First-principles data

| Compound | Space group | Functional | Result |
|---|---|---|---|
| SnPb2STeSe | C2, #5 | AM05 | volume of the unit cell 343.9 Å³; number of formula units Z 2 |
| TiNbC | P3m1 | revPBE | unit cell volume (3 atoms) 41.23 Å³ |
| Pr<sub>2</sub>Tb<sub>2</sub>ScSi<sub>4</sub> | P2<sub>1</sub>/c | DFT-r2SCAN | cell volume (Z = 2) 427.5 Å³; volume per atom 23.75 Å³ |
| K<sub>2</sub>CuVS<sub>4</sub> | Fddd | DFT-r2SCAN | cell volume V 1595 Å³; number of formula units Z 8 |
| AgCu<sub>2</sub>PdCl<sub>8</sub> | P2/m | r²SCAN+U+rVV10 | unit-cell volume (12 atoms) 271.9 Å³; volume per atom 22.66 Å³ |
| V<sub>4</sub>SiGe<sub>3</sub> | R3 | DFT-HSE06 | unit cell volume (hexagonal axes) 328.6 Å³; number of atoms in the cell 24; volume per atom 13.69 Å³ |
| cubic SiP<sub>2</sub> | - | revPBE+D3 | unit cell volume 177.4 Å³; number of formula units Z 4; volume per atom 14.78 Å³ |
| Cd<sub>4</sub>SeS<sub>3</sub> | P-43m | DFT (LDA) | unit cell volume (8 atoms) 201.2 Å³ |
| Na<sub>3</sub>Pu<sub>2</sub>TiS<sub>6</sub> | C2/m | DFT-r2SCAN | unit cell volume (24 atoms) 530.9 Å³ |
| Pb<sub>3</sub>HfZr<sub>2</sub>S<sub>9</sub> | Cmmm | DFT-r2SCAN | cell volume V 756.6 Å³; number of formula units Z 2 |
| Cu<sub>3</sub>O<sub>4</sub> | P2<sub>1</sub>/c | r²SCAN+U | unit cell volume (Z = 2) 140.7 Å³; volume per atom 10.05 Å³ |
| Ba<sub>7</sub>Sb<sub>4</sub>O | C2/m | r²SCAN+rVV10 | conventional cell volume 1008 Å³; number of formula units Z 2 |
| InAlPAs | P3m1 | GFN1-xTB (tight binding) | conventional cell volume 94.40 Å³; number of formula units Z 1 |
| Pb3Zn3SeTe5 | P2/m | PET-OMAD-S (machine-learned potential) | conventional cell volume 323.4 Å³; number of atoms in the cell 12 |
| SnPbS<sub>2</sub> | P4/mmm | DFT-PBEsol | unit cell volume 98.94 Å³; number of atoms in the cell 4 |
| La<sub>4</sub>Al<sub>2</sub>O | I4/mmm | DFT-HSE06 | volume of the conventional unit cell 403.7 Å³; number of atoms in the cell 14; volume per atom 28.84 Å³ |